Simulation summary

Cd₂TiO₄ (Pnma, orthorhombic) was studied in DFT (r2SCAN), where its cell volume (28 atoms) equals 393.4 Å³ and its volume per atom equals 14.05 Å³.
TiVCr₂N₄ (Pmmm, orthorhombic) was studied in DFT (r2SCAN), where its cell volume equals 73.71 Å³ and its number of atoms in the cell equals 8.
Within DFT (r2SCAN), ordered PbSe₀.₂₅Te₀.₇₅ (P1̄, triclinic) is found to have a cell volume of 267.7 Å³ and a number of atoms in the cell of 8.
Within DFT (r2SCAN), PtHgF₆ (R3̄, rhombohedral) is found to have a cell volume (hexagonal axes) of 338.8 Å³ and a number of formula units Z of 3.
Ta₄TiVN₆ (P6̄, hexagonal) was studied in r2SCAN+SOC, where its cell volume equals 130.0 Å³, its number of atoms in the cell equals 12 and its volume per atom equals 10.83 Å³.
HoY3 (P63/mmc) was studied in DFT (r2SCAN), where its cell volume (Z = 2) equals 266.0 Å³.
Within rev-vdW-DF2, CdCl2-type CoCl2 (R-3m) is found to have a cell volume (hexagonal axes, Z = 3) of 179.9 Å³.
In₂GaPAs₂ (P3m1, trigonal) was studied in RPBE, where its cell volume equals 167.8 Å³, its number of atoms in the cell equals 6 and its volume per atom equals 27.97 Å³.
TiNiAs (Pnma, orthorhombic) was studied in r2SCAN+rVV10, where its cell volume (12 atoms) equals 161.9 Å³.
BaTlSCl (R3m, rhombohedral) was studied in rVV10, where its cell volume (hexagonal axes) equals 406.0 Å³, its number of formula units Z equals 3 and its volume per atom equals 33.83 Å³.
CaHfO3 (R-3) was studied in DFT-PBEsol, where its cell volume (hexagonal axes) equals 399.6 Å³ and its number of formula units Z equals 6.
AgTiVO₅ (P2₁/m, monoclinic) was studied in DFT (r2SCAN), where its cell volume equals 200.3 Å³ and its number of atoms in the cell equals 16.
Within PBE+U, Na4AuCoO5 (Cmcm) is found to have a cell volume of 594.4 Å³ and a number of formula units Z of 4.
Within SevenNet-0 (machine-learned potential), La₆HfSc₂ (C2/m, monoclinic) is found to have a cell volume of 578.7 Å³ and a number of formula units Z of 2.
LaCdAsSe (P3m1, trigonal) was studied in r2SCAN+rVV10, where its cell volume equals 115.6 Å³ and its number of atoms in the cell equals 4.
Within PET-OMat-S (machine-learned potential), RbAu4Tl6 (P-6m2) is found to have a cell volume of 307.4 Å³ and a number of formula units Z of 1.